formula, space group, method, alloy formation enthalpy from the C2/m parent compounds Na4GaI5 and Na4GaCl5 [meV atom⁻¹]
GaNa4I3Cl2, Cm, r²SCAN+rVV10, 27.40